DFT results

With r²SCAN+rVV10, we obtain for trigonal CsScSnI₆ (space group P312) a Sc quadrupolar coupling magnitude of 1.44 MHz, a highest-frequency Sc NQR line of 0.308 MHz, an EFG tensor eigenvalue Vzz for Sn of 0.039 ×10²¹ V/m², an asymmetry parameter of the electric field gradient at Sn of 0.00, an EFG tensor eigenvalue Vzz for I of -21.5 ×10²¹ V/m² and an asymmetry parameter of the electric field gradient at I of 0.34.
With r2SCAN, we obtain for orthorhombic Zr₆Fe₂Cu (space group Immm) a Fermi-level density of states of 0.78 per eV per atom.
Calculations on tetragonal Li₂BeI₄ (space group I4̄2m) with r²SCAN+rVV10 shifted to the HSE06 gap yield an ordinary-ray index of refraction at a wavelength of 589 nm of 1.92 and a refractive index nc at 589 nm of 1.91.
With MACE-MPA-0 (machine-learned potential), we obtain for scheelite-type calcium molybdate ((001) in-plane biaxial strain of -2%) a ΔE vs. the undeformed cell of 5.301 meV/atom and an average in-plane normal stress (+ tensile, − compressive) of -3.211 GPa.
Calculations on monoclinic Ag₂As₂Se₅ (space group C2/m) with r²SCAN+rVV10 yield a maximum phonon frequency of 281 cm-1.
With PET-MAD-S 1.6 (machine-learned potential), we obtain for a Zr dopant on a Ta site (ZrTa) (site 3 of 3) in tetragonal ordered Ta₀.₇₅Nb₀.₂₅Mo (space group P4/mmm) (1 out of 12) a substitution energy of 0.60 eV.
Calculations on tetragonal HfSiS (space group P4/nmm) with r2SCAN yield an intermediate principal plasma energy normalized to the largest of 1, a solar absorption efficiency of a flat surface of 54 %, a luminous transmittance in daylight (10 nm film) of 33 %, a −ε1/ε2 at 633 nm of 0.00, a reflectivity R(λ = 633 nm) of 44 % and a reflectance difference between polarizations at 633 nm of 5 points.
Calculations on InTaSe4 (space group P2/c) (+2% uniaxial strain along [100]) with HISS+SOC yield a calculated band gap of 0.44 eV.